Crystal; Symmetry; Theory; Result
triclinic Cr2SnBi4 intermetallic; P-1, No. 2; r2SCAN+rVV10; "unit-cell volume 1960 Å³; number of formula units Z 10"
NdTaO4; I222; DFT-r2SCAN; "unit-cell volume 853.8 Å³; number of formula units Z 10"
CsAlTe2; C2/c; r2SCAN+D3(BJ); "unit-cell volume 645.9 Å³; number of formula units Z 4"
tetragonal Zr2SiAsSeS; P-4m2, No. 115; DFT-r2SCAN; "unit-cell volume 221.0 Å³; number of formula units Z 2"
PtNiSi2; Pmc21; PET-OMat-S (machine-learned potential); "unit-cell volume (8 atoms) 109.6 Å³; volume per atom 13.70 Å³"
orthorhombic Be2Al2O5 (beryllium aluminum oxide); C2221, No. 20; DFT-HSE06; "unit-cell volume 285.1 Å³; number of atoms in the cell 36; volume per atom 7.920 Å³"
triclinic Hf3SnO8 (hafnium tin oxide); P-1, No. 2; r2SCAN+rVV10; unit-cell volume (24 atoms) 276.7 Å³
orthorhombic YMoO3 (yttrium molybdenum oxide); Pnma, No. 62; DFT-r2SCAN; "unit-cell volume 242.8 Å³; number of formula units Z 4; volume per atom 12.14 Å³"
tetragonal NaK2I3 (sodium potassium iodide); I4/mmm, No. 139; DFT-r2SCAN; "unit-cell volume 494.6 Å³; number of atoms in the cell 12"
tetragonal TiFe4Ni15 intermetallic; P4/mmm, No. 123; DFT-r2SCAN; "unit-cell volume (Z = 1) 219.4 Å³; volume per atom 10.97 Å³"
hexagonal Y3Sc3PtSi2 (yttrium scandium platinum silicide); P-62m, No. 189; DFT-PBEsol; unit-cell volume (9 atoms) 197.7 Å³
CuAlTe2; Pmm2; DFT-HSE06; "unit-cell volume 110.4 Å³; number of atoms in the cell 4"
SrSnSSe; P4/mmm; PET-OMat-S (machine-learned potential); unit-cell volume (4 atoms) 112.9 Å³
AlB2-type HfB2; -; DFT-PBE; "unit-cell volume 29.83 Å³; number of atoms in the cell 3; volume per atom 9.944 Å³"
monoclinic Li2LaBiS4 (lithium lanthanum bismuth sulfide); C2/m, No. 12; vdW-DF; "unit-cell volume 379.6 Å³; number of formula units Z 2"
orthorhombic LiU3O8 (lithium uranium oxide); Amm2, No. 38; DFT-HSE06; "unit-cell volume (24 atoms) 338.2 Å³; volume per atom 14.09 Å³"
monoclinic HfTiSiGe; Pm, No. 6; SevenNet-0 (machine-learned potential); "unit-cell volume 133.7 Å³; number of formula units Z 2"
InGaAs2; P3m1; DFT-PBE; "unit-cell volume 106.8 Å³; number of atoms in the cell 4"
trigonal MoPtTe4 (molybdenum platinum telluride); P-3m1, No. 164; DFT-PBEsol; unit-cell volume (Z = 1) 148.0 Å³
hexagonal Lu5Sn3 intermetallic; P63/mcm, No. 193; r2SCAN0; "unit-cell volume 421.3 Å³; number of formula units Z 2"
monoclinic Ga4AlP2N3; Cm, No. 8; DFT-PBEsol; unit-cell volume (20 atoms) 286.4 Å³
orthorhombic CsRbBa2Br6 (cesium rubidium barium bromide); Immm, No. 71; DFT-r2SCAN; "unit-cell volume 1826 Å³; number of atoms in the cell 40"
cubic ZrIr4Ag intermetallic; F-43m, No. 216; AM05; "unit-cell volume 387.4 Å³; number of formula units Z 4"
monoclinic In2Ga3AlP6 (indium gallium aluminum phosphide); Cm, No. 8; DFT-PBEsol; "unit-cell volume 522.9 Å³; number of formula units Z 2; volume per atom 21.79 Å³"